formula; symmetry; theory; result
trigonal BAlSb₂; No. 156; PET-OMat-S (machine-learned potential); volume of the unit cell (Z = 1) 96.42 Å³
Al2Ga2Se4TeS; P1; PBEsol; "unit cell volume 551.4 Å³; number of formula units Z 2"
CoPd5Cu6; Immm; r2SCAN; "volume of the conventional unit cell (24 atoms) 312.0 Å³; volume per atom 13.00 Å³"
rhombohedral Ca₃Cu₂S₂F₄; No. 166; optB86b-vdW; volume of the unit cell (hexagonal axes, 33 atoms) 499.6 Å³
NiRuPt2; I4/mmm; r2SCAN; unit cell volume (8 atoms) 109.7 Å³
orthorhombic VW₂Fe₄Ga; No. 47; PBEsol; unit cell volume (Z = 1) 98.61 Å³
hexagonal pentafluorophosphorane; No. 194; PET-MAD-S 1.6+D3(BJ) (machine-learned potential); cell volume (Z = 2) 151.7 Å³
trigonal W₄IrRhAl₆; No. 164; r2SCAN; "volume of the unit cell 172.1 Å³; number of formula units Z 1"
CsCl-type TmCd; Pm-3m; rev-vdW-DF2; unit cell volume (2 atoms) 48.92 Å³
tetragonal HoTa₄C₅; No. 87; r2SCAN; cell volume (20 atoms) 235.0 Å³
Ga5SbSe2Te7; P3m1; LDA; conventional cell volume (15 atoms) 381.4 Å³
rhombohedral Pb₂TeS; No. 166; r²SCAN+rVV10; "unit cell volume (hexagonal axes) 359.5 Å³; number of atoms in the cell 12; volume per atom 29.96 Å³"